Compound, Symmetry, System, Method, Remark, Result
SiGe₃N₄, #6, -, DFT-r2SCAN, -, average high-frequency dielectric constant 5.617; n∞ (orientational average) 2.370
Sr4Sn2N, I41/amd, -, DFT-r2SCAN, -, avg. Bader charge (Sr) 1.31 e; avg. Bader charge (Sn) -1.60 e; avg. Bader charge (N) -2.02 e
SrCaMn₂O₆, #121, -, r²SCAN+U, -, bandgap pressure coefficient αP 24.7 meV/GPa; calculated band gap volume deformation potential -4.73 eV; calculated dE_g^dir/d ln V -4.71 eV; logarithmic volume derivative of the magnetic moment 0.48; K 191 GPa
calcium hexafluorotitanate, #225, +2% biaxial strain in the (001) plane, HSE06+BSE, -, lowest direct exciton binding energy 3.814 eV; energy of the lowest optically active exciton 4.353 eV; 589 nm refractive index with excitonic contributions included 1.556
Co₆ZnIn₅, #65, -, DFT-r2SCAN, -, volume per atom 15 Å3/atom
iron oxyfluoride, #31, -, r²SCAN+U and HSE06, -, optical dielectric constant 4.19; ionic dielectric constant ε_ion 9.80; refractive index 2.05; double refraction 0.300; below-bandgap Fresnel reflectance 0.118; clamped-ion polarisability 4.08 Å³ per formula unit
Ag2HgGeSe4, P1, -, DFT-HSE06, relaxed again into space group I-4, bulk modulus K at the HSE06 level 49 GPa; shear modulus calculated with the HSE06 hybrid functional 15 GPa; HSE06 Young's modulus 42 GPa
Co₂NiGe, #123, -, DFT-r2SCAN, -, "width of the hyperbolic region 0.00 eV; mean ε2 over 800–2500 nm (interband only, no Drude term) 43"
tin(II) phenylphosphonate, #9, -, r²SCAN+rVV10 shifted to the HSE06 gap, -, static refractive index n(0) 1.82; optical dielectric constant 3.33; refractive index at 589 nm 1.87; birefringence in the long-wavelength limit 0.156; Δn(589 nm) 0.173; Abbe's number 24
BaCd₂P₂, #164, -, DFT-PBEsol, -, lowest zone-center optical phonon frequency (negative if imaginary) 67.45 cm^-1
BeHg₄Se₅, #82, +0.8% biaxial strain in the (100) plane, SOGGA, -, strain-induced change in total energy 0.551 meV per atom; average in-plane stress (tensile positive) 0.459 GPa
CrTi₇(CO₃)₁₆ (1-10) surface, #2, -, DFT-r2SCAN, may be polar, surface energy γ 0.8 J m-2
Pm-3m FeNi3(111) on P41212 TeO2(101), -, -, r²SCAN+rVV10 with HSE06 band edges, this method failed a lab check: a barrier's change between two metals on one substrate, Schottky barrier to the conduction band 2.20 eV; Schottky barrier to the valence band 1.93 eV
TlMnFe₂Br₈, #8, -, r²SCAN+U+rVV10 shifted to the HSE06 gap, -, static refractive index n(0) 2.03; optical dielectric constant 4.12; refractive index at 589 nm 2.13; birefringence in the long-wavelength limit 0.068; Δn(589 nm) 0.063; direct optical absorption onset E_onset at 1 μm⁻¹ 1.89 eV
Sc₂Co₅InSi₂, #127, -, DFT-r2SCAN, -, electric field gradient Vzz at Sc 2.21 ×10²¹ V/m²; scandium electric field gradient (EFG) asymmetry parameter 0.86; magnitude of CQ(Sc) 11.7 MHz; highest pure quadrupole resonance frequency of scandium 2.31 MHz; electric field gradient Vzz at In 4.85 ×10²¹ V/m²; indium electric field gradient (EFG) asymmetry parameter 0.37
C22H22CuN8O4, P-1, -, r²SCAN+rVV10, -, valence-band separation Ev1 − Ev2 within the VBM spin channel 0.33 eV; E_VBM − E_VBM(opposite spin) 0.23 eV